First-principles data

HSE06+D3 gives ordered Hg0.5Cd0.5Po (Pnma) a formation energy of -0.15 eV/atom.
DFT-r2SCAN predicts that Mg2InC (Cmmm) has a formation energy of 0.12 eV/atom.